Q: What does r2SCAN give for MgHf2O5 (Cc) (non-spin-polarized)?
A: The theoretical density is 8.32 g/cm³ and the atomization energy per atom is 7.05 eV/atom.

In experiments on ReBe2 (P63/mmc), the density is 11.632 g/cm³ (X-ray density).
Task: estimate the r2SCAN result for ReBe2 (Fd-3m).
Answer: theoretical density 11.61 g/cm³, formation energy ΔEcp relative to the most competing phases 12 meV per atom, atomization energy per atom 5.44 eV/atom and total DOS at the Fermi energy 0.33 per eV per atom

Task: estimate the r2SCAN result for PbMgF6 (R-3).
Answer: theoretical density 5.22 g/cm³, formation energy ΔEcp relative to the most competing phases -34 meV per atom and atomization energy per atom 3.98 eV/atom

Q: What does r2SCAN give for Na2BeNF (P6_3/mmc)?
A: The theoretical density is 2.78 g/cm³ and the atomization energy per atom is 3.87 eV/atom.

Measurements on CoCl2(H2O)2 (monoclinic, C2/m) find a density of 2.477 g/cm³.
Q: What does r2SCAN give for CoCl2·2H2O (C2/m)?
A: The theoretical density is 2.66 g/cm³, the formation energy ΔEcp relative to the most competing phases is 26 meV per atom and the atomization energy per atom is 3.51 eV/atom.

Task: estimate the r2SCAN result for SmTc2Ge2 (I4/mmm).
Answer: theoretical density 8.82 g/cm³ and total DOS at the Fermi energy 0.596 per eV per atom

Q: What does r2SCAN give for MgZnS2 (Pna2_1)?
A: The theoretical density is 3.02 g/cm³, the formation energy ΔEcp relative to the most competing phases is 23 meV per atom and the atomization energy per atom is 3.58 eV/atom.

Task: estimate the r2SCAN result for LaAu2GaGe (I4mm).
Answer: theoretical density 10.75 g/cm³, formation energy ΔEcp relative to the most competing phases -36 meV per atom, atomization energy per atom 4.21 eV/atom and total DOS at the Fermi energy 0.33 per eV per atom

Q: What does r2SCAN give for RbPbF3 (P6_3)?
A: The theoretical density is 4.14 g/cm³ and the atomization energy per atom is 3.81 eV/atom.

Q: What does r2SCAN give for Li2LaAs (Cmcm)?
A: The theoretical density is 3.45 g/cm³, the formation energy ΔEcp relative to the most competing phases is 144 meV per atom, the atomization energy per atom is 3.27 eV/atom and the total DOS at the Fermi energy is 0.30 per eV per atom.

Q: What does r2SCAN give for ThRu3Si2 (P6/mmm)?
A: The theoretical density is 10.00 g/cm³, the formation energy ΔEcp relative to the most competing phases is 55 meV per atom, the atomization energy per atom is 6.46 eV/atom and the total DOS at the Fermi energy is 0.57 per eV per atom.

Q: What does r2SCAN give for MgNiO3 (R-3)?
A: The theoretical density is 4.68 g/cm³, the formation energy ΔEcp relative to the most competing phases is 16 meV per atom and the atomization energy per atom is 4.72 eV/atom.

Q: What does PBE give for TlSe-type KInS2?
A: The theoretical density is 3.38 g/cm³, the formation energy ΔEcp relative to the most competing phases is 35 meV per atom and the atomization energy per atom is 3.25 eV/atom.

Q: What does r2SCAN give for AgNbF6 (R-3)?
A: The theoretical density is 4.05 g/cm³, the formation energy ΔEcp relative to the most competing phases is 5 meV per atom and the atomization energy per atom is 4.68 eV/atom.

Experimentally, Ag3Al (Mn type (cP20), P4332) has a density of 8.7 g/cm³.
Q: What does r2SCAN give for Ag3Al (Pm-3m)?
A: The theoretical density is 8.74 g/cm³, the formation energy ΔEcp relative to the most competing phases is 42 meV per atom, the atomization energy per atom is 3.07 eV/atom and the total DOS at the Fermi energy is 0.28 per eV per atom.

In the lab, AgBiTe2 (room-temperature phase, hexagonal) shows a density of 8.3 g/cm³ (298 K, not thermodynamically stable, X-ray).
Task: estimate the r2SCAN+rVV10 result for AgBiTe2 (R-3m).
Answer: theoretical density 8.18 g/cm³, formation energy ΔEcp relative to the most competing phases 13 meV per atom, atomization energy per atom 2.87 eV/atom and total DOS at the Fermi energy 0.04 per eV per atom